K3Au3Sb2 in R-3m
functional: r2SCAN+rVV10
total magnetic moment: 0.00 μB/formula unit